Calculated properties

formula; space group; system; theory; remark; result
MoFe2ScN; P4/mmm, No. 123; -; DFT (PBEsol); not the ground state; "elastic constant C13 118.5 GPa; elastic constant C33 460.9 GPa; elastic constant C44 67.11 GPa; largest spin moment on one atom 1.769 μB; Poisson's ratio (Hill average) 0.337; longitudinal speed of sound in a polycrystal 6.337 km/s"
Ra2SrBr6; P-62m, No. 189; -; DFT (PBEsol); -; elastic Debye temperature 163.1 K
ScCoNi2C; P4/mmm; -; r2SCAN meta-GGA; -; "site moments (Sc) -0.11 μB; site moments (Co) 1.38 μB; site moments (Ni) 0.26 μB; site moments (C) 0.08 μB"
Ag4CuCl7; Cm, No. 8; -; HSE06 hybrid DFT; -; computed band gap 0.00 eV
Pb2USe4; Pbam, No. 55; -; r2SCAN+rVV10; -; formation energy -1.01 eV per atom
CsCl-type TlI; Pm-3m; -; HSE06 + SOC; -; undoped carriers of each sign (900 K) 2.7e+16 per cm³
Sr2YOsO6; P21/c, No. 14; at 300 kelvin; r2SCAN meta-GGA; -; "frequency below which heat is carried (50%) 60 cm-1; frequency below which heat is carried (90%) 149 cm-1"
Mg2AgGa; P4/mmm, No. 123; -; r2SCAN meta-GGA; -; "field gradient Vzz (Ga) 0.87 ×10²¹ V/m²; field gradient's asymmetry (Ga) 0.00; quadrupole coupling size (Ga) 3.58 MHz; highest NQR line (Ga) 1.79 MHz"